Simulation summary

crystal  space group  theory  result
Co2FeAl  Cmmm, No. 65  EAM (force field)  unit cell volume (8 atoms) 96.41 Å³; volume per atom 12.05 Å³
RbPdAuCl4  P2_1/c, No. 14  r2SCAN meta-GGA  unit cell volume (28 atoms) 800.2 Å³
CaIn2Se3  P-3m1, No. 164  r2SCAN+rVV10  unit cell volume (6 atoms) 152.5 Å³
BaGa2AlSi  Imm2, No. 44  r2SCAN meta-GGA  unit cell volume (10 atoms) 219.8 Å³
LaCuAuGe2  I-4m2  vdW-DF3-opt2  unit cell volume (Z = 2) 194.0 Å³
Zn5S4Se  Cm, No. 8  GGA-PBEsol  unit cell volume 397.1 Å³; number of formula units Z 2
WC-type niobium mononitride  -  r2SCAN meta-GGA  unit cell volume 21.72 Å³; number of formula units Z 1
Cu2Au6Ga  P42/mnm  r2SCAN meta-GGA  unit cell volume (18 atoms) 286.9 Å³
ZrTaN  P4/nmm  GGA-PBEsol  unit cell volume 84.97 Å³; number of atoms in the cell 6
La6YI  P-6m2, No. 187  r2SCAN+rVV10  unit cell volume (Z = 1) 293.0 Å³
ZnBiS2Cl  C2/m  SevenNet-l3i5 (machine-learned potential)  unit cell volume (20 atoms) 443.9 Å³
RhAl3  Pm-3m, No. 221  GGA-PBE  unit cell volume 58.15 Å³; number of atoms in the cell 4; volume per atom 14.54 Å³